We ran rev-vdW-DF2 on W2S3Se (P21/m) and found that its unit cell volume is 224.3 Å³, its number of formula units Z is 2 and its volume per atom is 18.69 Å³.
We ran DFT-r2SCAN on KMg3Pd(AsO4)3 (No. 15) and found that its unit cell volume (Z = 4) is 976.8 Å³ and its volume per atom is 12.21 Å³.
We ran DFT-HSE06 on KYPb (No. 216) and found that its unit cell volume is 463.1 Å³ and its number of formula units Z is 4.
We ran DFT-r2SCAN on KCuGeS3 (No. 15) and found that its unit cell volume is 2172 Å³ and its number of atoms in the cell is 96.
When NbWMoSi6 (No. 44) is calculated with DFT-r2SCAN, the volume of the unit cell (Z = 2) is 248.1 Å³.
When Ga3BP3Sb (No. 38) is calculated with DFT-PBEsol, the conventional cell volume (16 atoms) is 313.9 Å³.
We ran SevenNet-0 (machine-learned potential) on Sr4BiSb (No. 107) and found that its cell volume V (12 atoms) is 469.6 Å³ and its volume per atom is 39.13 Å³.
When Cd5PbSSe5 (No. 146) is calculated with DFT-r2SCAN, the unit cell volume (hexagonal axes) is 1071 Å³, the number of atoms in the cell is 36 and the volume per atom is 29.76 Å³.